Calculated properties

Calculations on orthorhombic Hf2TiRuN4 (hafnium titanium ruthenium nitride) (Pmmm) with DFT-LDA yield a unit-cell volume of 82.83 Å³ and a number of formula units Z of 1.
Calculations on tetragonal intermetallic Hf2Ti2MoIr3 (I-4m2) with DFT (PBEsol) yield a unit-cell volume (Z = 2) of 253.9 Å³ and a volume per atom of 15.87 Å³.